Calculated properties

According to WC, BaMg2AgSi (space group I4mm) has a unit cell volume (10 atoms) of 246.3 Å³. According to r2SCAN, Nb15CrC16 (space group Im-3m) has a cell volume of 713.6 Å³ and a number of atoms in the cell of 64. At the PBEsol level, Lu2C3N6 (space group R-3c) shows a unit cell volume (hexagonal axes, Z = 6) of 994.7 Å³. At the PBE level, Mg3SeTe2 (space group C222) shows a conventional cell volume (12 atoms) of 337.5 Å³. At the MACE-MPA-0+D3(BJ) (machine-learned potential) level, ordered YInAl0.5Ga0.5N3 (space group Pm) shows a cell volume (12 atoms) of 143.3 Å³. According to PBEsol, CsScS2 (space group C2/c) has a unit-cell volume of 555.3 Å³ and a number of formula units Z of 4. According to r2SCAN+rVV10, Ac2SbTe (space group P4/mmm) has a unit cell volume of 151.6 Å³ and a number of atoms in the cell of 4. According to PBE, MgHfFe2Pt2 (space group Imm2) has a volume of the conventional unit cell of 189.0 Å³ and a number of formula units Z of 2. According to PBEsol, Nb7Pt (space group I4/mmm) has a unit cell volume (Z = 2) of 273.1 Å³. At the LC-ωPBE level, Cs2RbMg3H9 (space group R-3m) shows a unit-cell volume (hexagonal axes, 45 atoms) of 720.0 Å³. At the HSE06 level, CsMnBr3 (cesium manganese bromide) (space group P6_3/mmc) (remark: not the ground state) shows a volume of the conventional unit cell (10 atoms) of 346.1 Å³. At the PBEsol level, NpNi2Si2 (space group I4/mmm) shows a unit cell volume (Z = 2) of 143.9 Å³. At the r2SCAN+rVV10 level, Cs2PrNdS4 (space group P2/m) shows a cell volume V (8 atoms) of 249.2 Å³. At the r2SCAN level, Y2AuPd3 (space group P4mm) shows a volume of the conventional unit cell of 117.2 Å³ and a number of atoms in the cell of 6. According to r2SCAN+rVV10, RhGeTe (space group P2_1/c) has a unit-cell volume of 238.6 Å³ and a number of atoms in the cell of 12. According to WC, Sc3SiO (space group Pm-3m) has a cell volume of 78.47 Å³ and a number of atoms in the cell of 5. At the r2SCAN level, Li2Ba2SbBi (space group P-6m2) shows a cell volume V of 196.8 Å³, a number of atoms in the cell of 6 and a volume per atom of 32.80 Å³. At the rev-vdW-DF2 level, LaFI2 (space group R3m) shows a unit-cell volume (hexagonal axes) of 372.5 Å³, a number of atoms in the cell of 12 and a volume per atom of 31.04 Å³. At the LDA level, Rb6GaAlO6 (space group Cm) shows a unit cell volume of 509.6 Å³ and a number of formula units Z of 2. According to PET-MAD-S 1.6 (machine-learned potential), Ta2VMo2 (space group R-3m) has a cell volume (hexagonal axes, 15 atoms) of 243.0 Å³. According to WC, Au (gold) has a unit cell volume (4 atoms) of 69.04 Å³. According to PBEsol, zinc-blende GaP (space group F-43m) has a unit cell volume (8 atoms) of 165.0 Å³. According to PBE+D3(BJ), Au5HCl4 (space group I4/mmm) has a unit cell volume (Z = 2) of 475.9 Å³. At the PBEsol level, SiGe (space group R3m) shows a cell volume (hexagonal axes) of 891.9 Å³ and a number of formula units Z of 21.